Simulation summary

Task: estimate the r2SCAN+rVV10 result for C18H12Cl3OP (#2).
Answer: calculated band gap 3.74 eV

Task: estimate the DFT (r2SCAN) result for La3Ti20N30 (#10).
Answer: calculated band gap 0.00 eV

Task: estimate the hybrid DFT (HSE06) result for Sr2TiS8O28 (P21/c).
Answer: calculated band gap 3.53 eV

Q: What does HISS+SOC give for Sn3Si5GeC3 (#8) ((001) biaxial strain, ε = +3%)?
A: The calculated band gap is 0.47 eV.

Task: estimate the hybrid DFT (HSE06) result for Ta5C3P2 (#166) (ε = +3% along [0001], all other strain components zero).
Answer: calculated band gap 0.00 eV

Task: estimate the r2SCAN+rVV10 result for Fr4SeCl2 (#65).
Answer: calculated band gap 1.38 eV

Task: estimate the hybrid DFT (HSE06) result for W2RuPt2Si4 (#156).
Answer: calculated band gap 0.00 eV

Task: estimate the HISS result for ordered Cd0.5Hg0.5Se (#8).
Answer: calculated band gap 1.03 eV

Q: What does hybrid DFT (HSE06) give for CsCaHCl2 (#123)?
A: The calculated band gap is 4.68 eV.

Q: What does hybrid DFT (HSE06) give for Na2BeGeO4 (#14)?
A: The calculated band gap is 5.74 eV.

Task: estimate the hybrid DFT (HSE06) result for Pb3TcO6 (#36).
Answer: calculated band gap 1.52 eV

Q: What does hybrid DFT (HSE06) give for GeSi8As7 (P2/m)?
A: The calculated band gap is 1.91 eV.

Task: estimate the r2SCAN+rVV10 result for Sr4P (#43).
Answer: calculated band gap 0.00 eV

Task: estimate the DFT (r2SCAN) result for Gd8Ga7BO24 (#2).
Answer: calculated band gap 4.13 eV

Q: What does DFT (r2SCAN) give for LiBi2TaS6 (#146)?
A: The calculated band gap is 1.38 eV.

Q: What does hybrid DFT (HSE06) give for Mn5Cr4O12 (#2)?
A: The calculated band gap is 2.35 eV.

Task: estimate the hybrid DFT (HSE06) result for C16H13BF2O3 (#2).
Answer: calculated band gap 2.47 eV

Task: estimate the hybrid DFT (HSE06) result for the (001) surface of GaMoO4F (#129) (8.0 Å thick film).
Answer: calculated band gap 4.73 eV

Q: What does hybrid DFT (HSE06) give for Sr2AuBiO6 (C2/m) (+0.8% biaxial strain in the (010) plane)?
A: The calculated band gap is 2.92 eV.

Task: estimate the r2SCANh result for chalcopyrite BeSiAs2 (I-42d).
Answer: calculated band gap 1.76 eV

Q: What does DFT (r2SCAN) give for Zn3Mo2O9 (#11)?
A: The calculated band gap is 3.27 eV.

Q: What does hybrid DFT (HSE06) give for LiAlTe2 (#122)?
A: The calculated band gap is 3.14 eV.

Q: What does an optimally tuned hybrid give for Cs3ErO3 (#12) (remark: 4f levels left out)?
A: The calculated band gap is 4.64 eV.

Q: What does DFT (LDA) give for NaAlTe2 (I-42d)?
A: The calculated band gap is 2.22 eV.